According to r²SCAN, V2B in I4/mcm (partner: Cu(001)) has an adhesion work on the Cu(001) surface (r2SCAN meta-GGA) of 3.40 J/m², an adhesion-to-cohesion ratio for contact with copper (001) at the r²SCAN level of 0.97 and an interface energy γ_int with the (001) face of copper from r²SCAN of 1.95 J/m².